Simulation summary

MnInMoF6 in P-31c; r2SCAN+U; zz component of the F electric-field-gradient tensor in its principal axis system: 6.29 ×10²¹ V/m²; EFG asymmetry parameter η at the F site: 0.92